First-principles data

| Formula | Space group | Theory | Remark | Result |
|---|---|---|---|---|
| iridium aluminum silicide Ir$_2$AlSi$_2$ | #164 | PET-OMat-S (machine-learned potential) | - | unit cell volume (5 atoms) 75.02 Å³ |
| TiIrGeSi | #99 | PET-OMat-S (machine-learned potential) | - | unit cell volume (4 atoms) 59.36 Å³ |
| trigonal Ti$_2$C | #166 | GFN1-xTB (tight binding) | - | unit cell volume (hexagonal axes) 114.4 Å³; number of formula units Z 3; volume per atom 12.71 Å³ |
| intermetallic ThY | #221 | SevenNet-0 (machine-learned potential) | - | unit cell volume (2 atoms) 64.19 Å³; volume per atom 32.09 Å³ |
| silver copper nickel oxide AgCuNi$_2$O$_4$ | #187 | PET-OMat-S (machine-learned potential) | - | unit cell volume (8 atoms) 92.06 Å³; volume per atom 11.51 Å³ |
| intermetallic Mn$_2$Pt$_3$Ni$_3$ | #99 | r2SCAN meta-GGA | - | unit cell volume 105.7 Å³; number of formula units Z 1 |
| Y3BiS6 | P21/m | r2SCAN+rVV10 | - | unit cell volume (Z = 2) 443.0 Å³ |
| tantalum titanium carbide TaTi$_5$C$_4$ | #156 | MACE-MPA-0 (machine-learned potential) | - | unit cell volume (Z = 1) 126.1 Å³; volume per atom 12.61 Å³ |
| Ba2AlTaO6 | Fm-3m | LAK | - | unit cell volume 519.7 Å³; number of formula units Z 4 |
| ordered Cd$_{0.2}$Hg$_{0.4}$Zn$_{0.4}$Te | #160 | PBE0-1/3 | - | unit cell volume (hexagonal axes) 971.7 Å³; number of atoms in the cell 30; volume per atom 32.39 Å³ |
| RhPS | #29 | r2SCAN+rVV10 | - | unit cell volume (Z = 4) 180.5 Å³; volume per atom 15.04 Å³ |
| post-perovskite NaMgF$_3$ | - | r2SCAN+rVV10 | - | unit cell volume 214.8 Å³; number of formula units Z 4 |
| cadmium cobalt oxide CdCo$_7$O$_8$ | #8 | PBE+U | - | unit cell volume 406.1 Å³; number of atoms in the cell 32 |
| InGa5BAs7 | R3m | SG4 | - | unit cell volume (hexagonal axes) 924.9 Å³; number of atoms in the cell 42; volume per atom 22.02 Å³ |
| manganese tin nitride MnSnN$_2$ | #122 | DFT (PBEsol) | not the ground state | unit cell volume 223.2 Å³; number of formula units Z 4 |
| HfBC | #194 | rev-vdW-DF2 | - | unit cell volume 56.02 Å³; number of formula units Z 2 |